At the DFT-HSE06 level, Ti6MoWGe4 (space group C2/m, no. 12) shows a formation energy from the elements of -0.52 eV atom⁻¹. According to DFT-r2SCAN, Y2PtIn (space group P4/mmm, no. 123) has an Y 4d projected DOS at the Fermi level (states/eV per Y atom) of 0.57, a Pt 5d projected DOS at the Fermi level (states/eV per Pt atom) of 0.24, an In 5s projected DOS at the Fermi level (states/eV per In atom) of 0.042 and an In 5p projected DOS at the Fermi level (states/eV per In atom) of 0.41. According to LDA+SOC, CuIn2AsTe2 (space group I-4m2) has an average volume per atom of 28.2 Å^3/atom. At the DFT-r2SCAN level, LaYPtAu (space group Amm2, no. 38) shows an average Bader charge of La of 1.50 e, an average Bader charge of Y of 1.74 e, an average Bader charge of Pt of -1.75 e and an average Bader charge of Au of -1.49 e. According to r2SCAN+rVV10, Cs2GeP2 (space group Ibam, no. 72) has a shortest Ge–P bond length of 2.36 Å and a shortest Cs–P bond length of 3.54 Å. According to DFT-r2SCAN, Y2Pd2Ga3 (space group C2/m) has a shear modulus G of 43.2 GPa, an E-modulus of 114 GPa, a Poisson ratio of 0.32, a theoretical density of 7.52 g/cm³, a bulk modulus (K) of 103 GPa and a Ranganathan–Ostoja-Starzewski anisotropy index of 0.47. At the DFT-r2SCAN level, BaCu3PSe5 (space group P63/mmc) shows a formation energy from the elements of -0.41 eV atom⁻¹. According to HSEsol+SOC, Pt8Cu3Ag (space group P-4m2, no. 115) (remark: doubtful: it includes the strain energy of another functional's geometry) has an enthalpy of mixing ΔH_mix from the Fd-3m end members Pt2Ag and Pt2Cu of 2.384 meV atom⁻¹. At the r2SCAN+U level, yttrium nickelate (space group P63cm, no. 185) shows a shortest Ni–O bond length of 1.84 Å and a shortest Y–O bond length of 2.26 Å. According to DFT-r2SCAN, VIr7 (space group Fm-3m, no. 225) has an occupation n_3d per V atom of 3.8, a barycentre of the filled part of the V 3d band referenced to the Fermi energy of -2.64 eV, an occupation n_5d per Ir atom of 7.9 and a barycentre of the filled part of the Ir 5d band referenced to the Fermi energy of -3.96 eV. At the r2SCAN with spin–orbit coupling level, electrons in RbPt2S3 (space group R-3m) shows a Seebeck coefficient at 600 K and a carrier concentration of 1e+18 cm⁻³ of -630 uV/K, a Seebeck coefficient at 600 K and a carrier concentration of 1e+19 cm⁻³ of -433 uV/K, a Seebeck coefficient at 600 K and a carrier concentration of 1e+20 cm⁻³ of -240 uV/K and a Seebeck coefficient at 600 K and a carrier concentration of 1e+21 cm⁻³ of -80 uV/K. According to DFT-HSE06, TlAcTeO6 (space group P-31c, no. 163) has a theoretical band-gap energy of 3.49 eV.